rhombohedral potassium iodate; PET-OMAD-S (machine-learned potential); unit-cell volume (hexagonal axes, Z = 3) 252.9 Å³